DFT results

| formula | space group | functional | result |
|---|---|---|---|
| Zr3Pd5AuAl3 | Imm2 | PET-OMAD-S (machine-learned potential) | unit cell volume 396.0 Å³; number of formula units Z 2 |
| Au5In | P-62m | r²SCAN+SOC | unit cell volume (6 atoms) 107.3 Å³ |
| Cu2CdGeO4 | No. 21 | HSE06 | unit cell volume (Z = 2) 257.4 Å³ |
| Ag2CdGeS2Se2 | No. 42 | r2SCAN | unit cell volume 789.2 Å³; number of formula units Z 4; volume per atom 24.66 Å³ |
| CoNiCu | No. 156 | PBEsol | unit cell volume 32.04 Å³; number of atoms in the cell 3; volume per atom 10.68 Å³ |
| AcPdScTe3 | No. 11 | r²SCAN+rVV10 | unit cell volume (12 atoms) 338.6 Å³; volume per atom 28.22 Å³ |
| (SBr3)(SO3Cl) | No. 2 | r²SCAN+D4 | unit cell volume (Z = 2) 441.5 Å³; volume per atom 24.53 Å³ |
| CuTaF6 | No. 132 | r2SCAN | unit cell volume (16 atoms) 201.5 Å³ |
| CoNi7 | No. 225 | r2SCAN | unit cell volume 338.7 Å³; number of atoms in the cell 32 |
| AlNbC2 | No. 156 | PBEsol | unit cell volume 94.78 Å³; number of atoms in the cell 8 |
| Lu2MgS4 thiospinel | - | r2SCAN | unit cell volume 1313 Å³; number of formula units Z 8 |
| ordered Ga0.25Al0.75 | No. 65 | WC | unit cell volume (8 atoms) 131.5 Å³; volume per atom 16.44 Å³ |
| Mg8Ni3In | No. 165 | PBE | unit cell volume 440.2 Å³; number of atoms in the cell 24 |
| Mg2LuBiO6 | No. 146 | PBEsol | unit cell volume (hexagonal axes, 30 atoms) 360.6 Å³ |
| ThRu3 | No. 63 | r2SCAN | unit cell volume (32 atoms) 572.2 Å³; volume per atom 17.88 Å³ |
| V5Mo2 | No. 139 | r2SCAN | unit cell volume (14 atoms) 194.0 Å³ |